DFT results

Calculations on Pt$_{9}$MoSc$_{2}$ in No. 123 with r2SCAN meta-GGA yield a Sc 3d PDOS at E$_{F}$ (states/eV/Sc atom) of 0.065, a Mo 4d PDOS at E$_{F}$ (states/eV/Mo atom) of 1.00 and a Pt 5d PDOS at E$_{F}$ (states/eV/Pt atom) of 0.37. Calculations on InCuPd$_{4}$ in No. 12 with r2SCAN meta-GGA yield a Pd 4d PDOS at E$_{F}$ (states/eV/Pd atom) of 0.31, a Cu 3d PDOS at E$_{F}$ (states/eV/Cu atom) of 0.14, an In 5s PDOS at E$_{F}$ (states/eV/In atom) of 0.090 and an In 5p PDOS at E$_{F}$ (states/eV/In atom) of 0.34.